Calculated properties

formula  symmetry  case  theory  Seebeck coefficient at 900 K (doping 1e+18 per cm³) [μV/K]  Seebeck coefficient at 900 K (doping 1e+19 per cm³) [μV/K]
ordered Cd₀.₇₅Zn₀.₂₅Te  P4̄3m  CB electrons  r²SCAN + spin-orbit coupling  -348  -169